{"compound": "Ga2Sb", "space_group": "P63/mmc, No. 194", "method": "HSE06", "formation energy per atom [eV atom⁻¹]": 0.07}
{"compound": "α-ZnP2", "method": "HSE06", "minimum vertical separation between the two lowest conduction bands near the CBM (HSE06, up to 5 eV) [eV]": 0.08}